Simulation summary

B1 magnesium selenide, K_{Mg} center; the study of a defect (r2SCAN, against HSE06's band edges, with one trapped carrier's self-interaction removed); E_f(defect) at EF = (EV + EC)/2 for the most favorable chemical potentials 0.91 eV
HfPd5Bi2 (space group I4/mmm); r²SCAN; ρ_calc 11.22 g/cm3; ΔE vs. competing phases 26 meV atom⁻¹; density of states at the Fermi level 0.30 per eV per atom
RhGeSbO6 (space group P-31c); r²SCAN; high-frequency dielectric constant ε∞ 5.93; ε_ionic 5.25; refractive index (RI) 2.44; birefringence 0.040; sub-gap reflectivity R 0.175; electronic contribution to the polarizability 13.9 Å³ per formula unit
ScMgCo (space group Cmcm); r²SCAN; unscreened plasma frequency 4.04 eV; root-mean-square Fermi velocity 4.59 ×10⁵ m/s; ρλ 15.6 ×10⁻¹⁶ Ω m²; smallest intraband plasma frequency 3.57 eV; Drude plasma energy (maximum over directions) 4.46 eV; ρλ product along the best axis 13.7 ×10⁻¹⁶ Ω m²